NbMo6Cr in Amm2, No. 38 by r²SCAN → local magnetic moment on Nb -0.17 μB, local magnetic moment on Cr 1.32 μB
Tl2CrU2S6 in C2/m by r2SCAN+rVV10 → local magnetic moment on Cr 2.94 μB, local magnetic moment on U 2.17 μB
NpH2F4 in P2/m, No. 10 by r2SCAN+rVV10 → local magnetic moment on Np 2.60 μB
K3Ce3TiS8 in R-3m, No. 166 by r2SCAN+rVV10 → local magnetic moment on Ce 0.94 μB, local magnetic moment on Ti 0.13 μB